DFT results

Boltzmann equation in the hybrid HSE06, with O's mass set to 64 run on phosphorus oxynitride (I2₁2₁2₁), temperature: 300, mass of: O, mass: 64.0 finished: average κL at 300 K (HSE06 BTE, one element's mass modified) = 27.10 W m-1 K-1, largest eigenvalue of the κl tensor at 300 K (Peierls–Boltzmann equation, HSE06, mass of one species rescaled) = 33.09 W m-1 K-1, smallest principal value of the HSE06 BTE lattice thermal conductivity tensor at 300 K with the mass of one element artificially altered = 23.61 W m-1 K-1, ratio of maximum to minimum directional lattice thermal conductivity at 300 K from the Boltzmann transport equation with HSE06 and a modified atomic mass for one element = 1.40, directionally averaged lattice thermal conductivity of the isotopically pure crystal at 300 K from the Boltzmann transport equation using HSE06, with an altered atomic mass for one element = 27.16 W m-1 K-1, phonon ⟨Γ/ω⟩ at 300 K (HSE06, BTE, modified mass for one element) = 0.69 %